Calculated properties

r2SCAN meta-GGA predicts that La8C3N [P63mc] has a NN La–N separation of 2.55 Å and a NN La–C separation of 2.58 Å.
r2SCAN+rVV10 gives ordered La2Se2.5S0.5 [Immm] a NN La–Se separation of 2.93 Å and a NN La–S separation of 2.96 Å.
r2SCAN meta-GGA predicts that Ti4AsN2 [Cmcm] has a NN Ti–N separation of 2.05 Å and a NN Ti–As separation of 2.52 Å.
r2SCAN+rVV10 gives PrTe2Se [Cmcm] a NN Pr–Se separation of 3.02 Å and a smallest tellurium–tellurium separation d_min of 3.03 Å.